Calculated properties

BaAg2GeSe2Te2 in Fmm2 | PET-OMAD-S (machine-learned potential) (remark: without LO-TO splitting) | ω_max(Γ): 262 cm-1
CuTl5 in P4/mmm, no. 123 | PBEsol | atomic volume: 25.0 Å^3/atom
HfS3 in P21/m, no. 11, H(i) | HSE06 | charge-state transition level (1+/1-) referenced to the VBM: 1.12 eV | charge-state transition level (1+/1-) under the CBM: 0.85 eV
RaBiBS4 in C2/m, no. 12 | r²SCAN+rVV10 | EFG Vzz (Ra): 6.20 ×10²¹ V/m² | radium electric field gradient (EFG) asymmetry parameter: 0.03 | EFG Vzz (Bi): -50.8 ×10²¹ V/m² | bismuth electric field gradient (EFG) asymmetry parameter: 0.49 | magnitude of CQ(Bi): 518 MHz | maximum bismuth nuclear quadrupole resonance (NQR) frequency: 84.6 MHz